* MnTe [P63/mmc]: DFT (LDA) volume of the unit cell 86.08 Å³, number of atoms in the cell 4, volume per atom 21.52 Å³
* ordered BeCl1.5I0.5 [Cm]: HSE06+D3 volume of the unit cell (12 atoms) 336.9 Å³